First-principles data

a-LaTeOx (La:Te = 27:73); r²SCAN+rVV10 (remark: a learned potential made the glass; this method failed its lab check; its conductivities tend to be low); Allen–Feldman thermal conductivity κ_AF at 300 K 0.479 W/(m·K); 300 K thermal diffusivity 0.243 mm²/s
rhombohedral Cd1 Mg2 Se5 Zn2 (space group R3m); GW (G0W0@r²SCAN); calculated E_g 2.42 eV
pyrite-type PtBi2, n-type carriers; HSE06 with spin–orbit coupling; S at carrier concentration 1e+18 cm⁻³ and T = 900 K 9 μV K⁻¹; S at carrier concentration 1e+19 cm⁻³ and T = 900 K 9 μV K⁻¹; S at carrier concentration 1e+20 cm⁻³ and T = 900 K 6 μV K⁻¹; S at carrier concentration 1e+21 cm⁻³ and T = 900 K -32 μV K⁻¹
Sb4Te2S (space group R-3m); r²SCAN+D4; magnetization M 0.00 Bohr magnetons per atom
monoclinic ordered Ba0.2Sr0.8O (space group C2/m), Ba 3d5/2 XPS peak; HSE06; binding energy E_B (E_VBM = 0) 772.91 eV
orthorhombic Gd2 O1 Se2 (space group Pnma); r2SCAN; elastic shear modulus 31.4 GPa; Young's modulus 82.1 GPa; Poisson's ratio 0.31; density ρ 7.14 g/cm3; K 69.8 GPa; universal elastic anisotropy (A_U) 0.50
orthorhombic F7 H4 N1 Sn1 Zr1 (space group Pmna); r2SCAN; energy separation between the two highest valence bands 0.00 eV
tetragonal Bi2 Cu2 O4 Se2 Zr1 (space group I4/mmm); r2SCAN; ΔE_hull 52 meV per atom; crystal binding energy relative to isolated atoms 4.63 eV atom⁻¹; density ρ 8.41 g/cm3; heat of formation with spin-orbit effects included -1.416 eV atom⁻¹
monoclinic Ir3 Mg2 Zn6 (space group C2/m); HSE06; near-Fermi-level density of states (DOS, window half-width ≈ 0.4 eV) 0.303 states/eV per atom
La2Pt3Ga5 (space group Ibam); r2SCAN; average La Bader charge 1.60 e; average Pt Bader charge -1.34 e; average Ga Bader charge 0.17 e
triclinic Al1 Cd3 Cu1 Te5 (space group P1); HSE06 with spin-orbit coupling; ΔE_g (smallest vertical gap minus band gap, HSE06 with SOC) 0.00 eV; E_g(HSE06) − E_g(HSE06+SOC) 0.23 eV
CsGaO2 (space group Cmce); r2SCAN; average volume per atom 19.3 Å3/atom
MgScNO (space group Pbcm); HSE06; calculated E_g 2.74 eV
zinc-blende BeSe (space group F-43m), Be 1s core level; HSE06; binding energy E_B (E_VBM = 0) 111.74 eV
monoclinic C6H4CdN4S2 (space group P21/m); r²SCAN+rVV10 and r²SCAN; ν of the strongest IR band 2114 1/cm; absolute infrared intensity of the most intense band 2398 km/mol; summed IR intensity ΣI_IR 3861 km/mol; max. polar LO freq. 3192 1/cm
Ta2Co3Ni2 (space group C2/m); r²SCAN with spin–orbit coupling; Ni orbital magnetic moment (spin quantization axis along b) 0.002 μB
orthorhombic Ge4 La3 Pd2 Rh2 (space group Immm); r2SCAN; electron occupation of the 5d subshell per lanthanum atom 2.0; lanthanum 5d band centre (filled states only, Fermi level at zero) -2.46 eV; electron occupation of the 4f subshell per lanthanum atom 0.2; lanthanum 4f band centre (filled states only, Fermi level at zero) -1.69 eV; electron occupation of the 4d subshell per rhodium atom 8.4; rhodium 4d band centre (filled states only, Fermi level at zero) -2.37 eV
cubic Ta6 Ti1 W1 (space group Pm-3); r2SCAN; a 5.236 Å; density ρ 15.23 g/cm3; ⟨d_NN⟩ 2.682 Å; average distance d_avg from Ti to the 12 nearest atoms 2.931 Å
orthorhombic Pt1 Rh1 Ta1 V1 (space group Pmmm); r2SCAN; unsigned quadrupole coupling constant (QCC) of V 0.830 MHz; highest zero-field quadrupole resonance frequency of the V nuclei 0.178 MHz; principal component of the electric field gradient at the rhodium site -2.00 ×10²¹ V/m²
trigonal Er1 O2 Se1 Y1 (space group P3m1); r²SCAN shifted to the HSE06 gap; n_⊥c (λ = 589 nm) 2.30; refractive index along the c axis at 589 nm 2.33
CoIr4Al5 (space group P4/mmm); r2SCAN; first-neighbor distance r(Co–Al) 2.49 Å; first-neighbor distance r(Ir–Al) 2.57 Å
Gd2O3(110) [Ia-3] contacted by Ni3Se2(10-11) [R32]; r²SCAN+rVV10 with HSE06 band edges (remark: this method failed a lab check: a barrier's change between two metals on one substrate; 4f levels left out); Schottky barrier to the conduction band 2.71 eV; Schottky barrier to the valence band 2.69 eV
LaCu2Sn2 (space group P4/nmm); r2SCAN; unscreened Drude plasma frequency ħω_p 4.47 eV; smallest principal value of unscreened ħω_p 3.61 eV; lowest-energy plasmon 13.19 eV; −ε_1/ε_2 at 633 nm 0.02; total solar absorptance of an opaque surface 42 %; visible transmittance T_vis at a film thickness of 10 nm 25 %
monoclinic B4 Ca2 Ir3 Rh3 (space group P2/m); r2SCAN; incompressibility 224 GPa
rhombohedral Bi1 Cs1 F6 Tl2 (space group R3); PET-MAD-S 1.6 (machine-learned potential); C44 5.92 GPa; polycrystalline Poisson's ratio ν (Hill average) 0.418; polycrystalline longitudinal sound velocity 1.998 km s⁻¹; isotropic aggregate V_S 0.749 km s⁻¹; Θ_D (elastic) 89.99 K
cubic Fe2 In1 Sc1 (space group Fm-3m); LDA (remark: doubtful); average volume per atom 14.1 Å3/atom
monoclinic Co1 Er2 Si2 (space group C2/m); r2SCAN (remark: 4f levels left out); calculated E_g 0.00 eV
triclinic F8 Hg2 In1 Tl1 (space group P-1); r2SCAN; ΔE_hull 60 meV per atom; crystal binding energy relative to isolated atoms 3.06 eV atom⁻¹; density ρ 7.38 g/cm3; heat of formation with spin-orbit effects included -1.998 eV atom⁻¹
tetragonal Ag2 Ca1 Mg4 (space group P42/mnm), (001) facet, 9.1 Å film; HSE06 (remark: doubtful); near-Fermi-level density of states (DOS, window half-width ≈ 0.2 eV) 0.230 states/eV per atom
rhombohedral Ir1 Rh1 Sr2 Zn6 (space group R-3m); r2SCAN; interband imaginary permittivity ε″ at 0.5 eV 42; interband imaginary permittivity ε″ at 0.75 eV 25; interband imaginary permittivity ε″ at 1 eV 17; interband imaginary permittivity ε″ at 1.25 eV 16; interband imaginary permittivity ε″ at 1.5 eV 11; interband imaginary permittivity ε″ at 2 eV 9.7
tetragonal Cu2 La2 O2 S1 Te1 (space group P4mm); r2SCAN; ν of the strongest IR band 300 1/cm; absolute infrared intensity of the most intense band 2682 km/mol; summed IR intensity ΣI_IR 5657 km/mol; max. polar LO freq. 536 1/cm
MgIrPtZn (space group F-43m); r2SCAN; C_abs/V of a small sphere in water (400–700 nm) 20 μm²/μm³; C_abs/V of a small sphere in water (700–1350 nm) 5.2 μm²/μm³